1. SrCo6O11 (space group P63/mmc, hexagonal), at 600 K: r²SCAN+U grain-interior phonon thermal conductivity parallel to a at 100 nm grain size 5.3 W/m·K, grain-interior phonon thermal conductivity parallel to b at 100 nm grain size 5.3 W/m·K, c-axis κ_ph within one 100 nm crystallite 3.6 W/m·K
2. In3Ga2F9 (space group R-3c): r²SCAN average Bader charge of In 0.95 e, average Bader charge of Ga 2.16 e, average Bader charge of F -0.80 e
3. Fe5As (space group Cmmm, orthorhombic): r²SCAN (ρλ)_max (worst transport axis) 13.6 ×10⁻¹⁶ Ω m², degree of spin polarization of the current 56 %
4. K2TcOCl5 (space group Pnma): r²SCAN+rVV10 main component V_zz of the EFG tensor at K 0.75 ×10²¹ V/m², EFG asymmetry (K) 0.58, absolute value of the nuclear quadrupole coupling constant of potassium 1.10 MHz, highest NQR transition frequency for K 0.579 MHz, main component V_zz of the EFG tensor at Tc 23.0 ×10²¹ V/m², EFG asymmetry (Tc) 0.00
5. CoScVO4 (space group Imma): r²SCAN+U maximum atomic magnetic moment μ_max 2.50 Bohr magnetons, saturation magnetisation μ_0M_s 0.15 T, FM stabilisation energy against the most favourable competing order -41 meV per magnetic atom
6. SrCoRuSi2 (space group I-4m2, tetragonal): r²SCAN average interband ε₂ between 800 and 2500 nm 20
7. Nb5Mo4Co (space group P4/mmm, tetragonal): r²SCAN lightness (L*) 80, CIELAB a* 2, color parameter b* 1, C*_ab 2
8. stannite CCdTS (space group I-42m, tetragonal): r²SCAN+rVV10 V/N 20.9 A^3/atom
9. LaCo5 (space group Imma), (011) surface, ending in half a plane of La over 2 Co and, on the other side, ending in half a plane of La over Co: r²SCAN average surface formation energy 1.58 J/m^2, tensile surface stress averaged over both faces and all in-plane directions 1.9 N/m
10. Hf6C3ON2 (space group C2/m, monoclinic): r²SCAN unscreened plasma energy of the conduction electrons 5.16 eV, minimum unscreened ħω_p over polarizations 4.24 eV, lowest volume plasmon energy E_p 19.75 eV, −ε_1/ε_2 at 633 nm 1.1, absorptance averaged over the solar spectrum in the opaque limit 35 %, visible light transmission (VLT) through a 10 nm film 58 %
11. BaZnCr2O8 (space group R-3, rhombohedral), at 600 K: r²SCAN median free path ℓ of the phonons that carry heat 5.2 nm, median speed of heat-carrying phonons 2.2 km/s, κ-weighted median phonon relaxation time 1.8 ps
12. Mn2FeB2 (space group P4/mbm, tetragonal), (101) surface, 9.0 Å film: HISS (remark: doubtful) work function Φ 4.10 eV
13. MgZnTe2 (space group I-42d, tetragonal), -0.5% biaxial strain in the (110) plane: PET-OMAD-S (machine-learned potential) V/N 30.4 A^3/atom
14. Mg14CoVO16 (space group Pmmm): HSE06 largest sphere-integrated Co moment magnitude 2.59 Bohr magnetons, largest sphere-integrated V moment magnitude 2.18 Bohr magnetons
15. Na2Al2Po3Te (space group Fmm2, orthorhombic): HSE06 formation energy -0.66 eV/atom
16. LaScO3(100)/SiGe(110) interface: r²SCAN+rVV10 with HSE06 band edges valence-band offset (LaScO3 minus SiGe) -3.87 eV, conduction-band offset (LaScO3 minus SiGe) 0.96 eV